1. rhombohedral RhPrBa<sub>3</sub>O<sub>6</sub> (R-3c, #167): r²SCAN (remark: 4f levels left out) E<sub>hull</sub> 0.0 meV atom⁻¹, crystallographic density D<sub>x</sub> 6.80 g/cm^3
2. monoclinic Bi<sub>3</sub>O<sub>4</sub>F (C2/c, #15): r²SCAN electric field gradient (EFG) V<sub>zz</sub> at fluorine nuclei 3.54 ×10²¹ V/m², η of the EFG at F 0.62
3. Al2PSb (R3m), at 1 GPa: GGA-PBEsol cell volume per atom 24 Å3/atom
4. monoclinic MoZrCa<sub>2</sub>O<sub>6</sub> (P2<sub>1</sub>/c, #14): r2SCAN+U Pugh's ratio B/G 1.94, longitudinal speed of sound 7.70 km/s, speed of sound (transverse waves) 4.26 km/s, average speed of sound 4.74 km/s, T<sub>D</sub> 609 K, glass limit of κ<sub>lat</sub> 1.7 W/mK
5. monoclinic GdTlK<sub>2</sub>I<sub>6</sub> (C2, #5): r2SCAN+rVV10 E<sub>hull</sub> 43 meV atom⁻¹, E<sub>coh</sub> 3.16 eV/atom, crystallographic density D<sub>x</sub> 4.35 g/cm^3, formation enthalpy with spin-orbit coupling -1.405 eV/atom
6. cubic SnNi<sub>2</sub>O<sub>4</sub> (Fd-3m, #227): r²SCAN (remark: not the ground state) calculated bandgap 0.7 eV
7. rhombohedral V<sub>3</sub>GaNiSe<sub>8</sub> (R3m, #160), (0001) facet, Ni-terminated, with 3 Se beneath and, on the other side, Ga-terminated, with Se beneath: r²SCAN mean surface energy γ 0.35 J/m², isotropic part of the mean tensile surface stress 0.0 N/m
8. orthorhombic Al<sub>2</sub>Ga<sub>3</sub>P<sub>3</sub>S<sub>3</sub> (Pmm2, #25), Si substituting for Ga (Si<sub>Ga</sub>), site 1a at 0 0 0: r2SCAN with HSE06 band edges (remark: further charges may be stable) spectral width of the emission at T = 300 K (h⁺ capture, initial q = -1) 0.60 eV
9. hexagonal V<sub>2</sub>CIn (P6<sub>3</sub>/mmc, #194): PBEsol+DMFT largest persistent d-electron local moment in the paramagnet 0.170 μB, largest instantaneous d-shell moment m<sub>inst</sub> 1.821 μB, quasiparticle mass enhancement 1.233
10. monoclinic NbFr<sub>2</sub>SeI<sub>3</sub>Cl<sub>2</sub> (Cm, #8): PET-MAD-S 1.6 (machine-learned potential) formation enthalpy -1.5 eV/atom
11. Zr2Co2Ag (Immm), +1.5% biaxial strain in the (001) plane, other dimensions held: PET-OMat-S (machine-learned potential) minimum optical phonon frequency ω<sub>min</sub> at the Γ point (imaginary modes negative) 101.9 cm⁻¹
12. tetragonal Ta<sub>2</sub>TiSi<sub>2</sub> (P4/mbm, #127): r²SCAN a-axis length 6.631 Å, cell parameter along the c axis 3.496 Å, crystallographic density D<sub>x</sub> 10.07 g/cm^3, nearest-neighbor distance averaged over all atoms 2.505 Å
13. tetragonal IrRhFe (I4mm, #107): HSE calculated bandgap 0.0 eV
14. zinc-blende copper(I) chloride: r²SCAN electron band mass 0.29 m_0 [observed: electron mass = 0.415 m_e (γ)]
15. monoclinic Zr<sub>2</sub>ON<sub>2</sub> (Cc, #9): HSE calculated bandgap 3.1 eV
16. YCuS2 (P3m1): r²SCAN electron eff. mass (ab plane) 0.65 m_0, m<sub>e</sub>* along c 2.0 m_0
17. tetragonal TaEuNaKO<sub>5</sub> (P4/nmm, #129): r²SCAN max. atomic-sphere spin moment m<sub>s</sub> 6.03 μB
18. orthorhombic RhMnSi (Pnma, #62): r²SCAN electric field gradient (EFG) V<sub>zz</sub> at silicon nuclei 2.69 ×10²¹ V/m², η of the EFG at Si 0.43
19. rhombohedral MoWO<sub>6</sub> (R3m, #160), conduction-band electrons: HSE06+SOC maximum power factor per unit relaxation time (PF/τ) at 300 K 9.7 ×10¹⁰ W/(m K² s), maximum power factor per unit relaxation time (PF/τ) at 600 K 36 ×10¹⁰ W/(m K² s), maximum power factor per unit relaxation time (PF/τ) at 900 K 66 ×10¹⁰ W/(m K² s)
20. orthorhombic RhHfSi<sub>2</sub> (Pnma, #62): r²SCAN mean imaginary part of the interband dielectric function from 800 to 2500 nm 23
21. rhombohedral ZrHf<sub>3</sub>S<sub>8</sub> (R-3m, #166), at 300 K: r2SCAN+rVV10 50% thermal conductivity accumulation frequency 33 cm⁻¹, 90% thermal conductivity accumulation frequency 102 cm⁻¹
22. orthorhombic PbRb<sub>2</sub>O<sub>3</sub> (Cmc2<sub>1</sub>, #36): r²SCAN conduction-band Fröhlich electron–phonon coupling constant 2.56, electron polaron binding energy 99 meV, e⁻ polaron eff. mass 0.82 m_0, valence-band Fröhlich constant 10.5, ⟨ħω_LO⟩ 38 meV
23. trigonal InSi<sub>2</sub>AsSe<sub>6</sub> (P-31c, #163): r2SCAN+rVV10 crystallographic density D<sub>x</sub> 4.89 g/cm^3, E<sub>coh</sub> 3.60 eV/atom
24. rhombohedral vanadium nitride (R-3m, #166): GGA-PBEsol bulk modulus B 360 GPa [observed: VN (B1, Fm-3m): bulk modulus = 268 GPa (film on MgO substrate)]
25. tetragonal FeScC<sub>2</sub> (P4/nmm, #129), (111) facet, C-terminated, with ScC beneath: r²SCAN sphere-integrated magnetisation of the outermost iron atoms 2.38 μB
26. tetragonal GaRu<sub>2</sub>Sc (P4/mmm, #123): r²SCAN elastic modulus c<sub>11</sub> 272 GPa, elastic modulus c<sub>12</sub> 129 GPa, elastic modulus c<sub>13</sub> 125 GPa, elastic modulus c<sub>33</sub> 303 GPa, elastic modulus c<sub>44</sub> 75.2 GPa, elastic modulus c<sub>66</sub> 90.1 GPa
27. tetragonal InCd<sub>2</sub>AgSe<sub>4</sub> (I-42m, #121): HSE06+SOC intrinsic electron or hole concentration at 600 K 2.2e+14 cm⁻³, intrinsic electron or hole concentration at 900 K 1.9e+16 cm⁻³
28. Ca2EuAsCl3 (P4/mmm): r2SCAN+rVV10 electric field gradient (EFG) V<sub>zz</sub> at calcium nuclei -5.20 ×10²¹ V/m², η of the EFG at Ca 0.10, absolute value of eQV_zz/h at the calcium nucleus 5.13 MHz, position of the highest-frequency peak in the calcium NQR spectrum 1.10 MHz, electric field gradient (EFG) V<sub>zz</sub> at europium nuclei -18.7 ×10²¹ V/m², η of the EFG at Eu 0.00
29. PtSe2 on TiNBr: r2SCAN+rVV10 with HSE06 band edges (remark: this method failed a lab check: barrier for holes) ΔE<sub>v</sub> (TiNBr relative to PtSe<sub>2</sub>) -1.098 eV
30. orthorhombic AlAg<sub>2</sub>MgBa (Imm2, #44): GGA-PBEsol formation enthalpy -0.2 eV/atom
31. orthorhombic ZnIrSr (Imma, #74): r²SCAN cell volume per atom 19 Å3/atom
32. monoclinic AlLu<sub>4</sub>SiNO<sub>8</sub> (P2<sub>1</sub>/c, #14): AK13 (remark: doubtful) electron band mass 2.64 m_0